DFT results

Q: What does DFT-PBEsol give for Ag2 In1 Zr1 (P4mm)?
A: The conventional cell volume (4 atoms) is 76.13 Å³.